First-principles data

HfZrO4 [Pmmm]
functional: PBEsol
volume of the unit cell: 150.4 Å³
number of atoms in the cell: 12
volume per atom: 12.53 Å³

Cs2MgZnAg2S4 [#21]
functional: HSE06
unit cell volume: 553.9 Å³
number of formula units Z: 2
volume per atom: 27.70 Å³

TiO [P-62m]
functional: AM05+U
unit cell volume (6 atoms): 63.56 Å³

Hf3Mo3C2N4 [#156]
functional: LDA
unit-cell volume (12 atoms): 128.8 Å³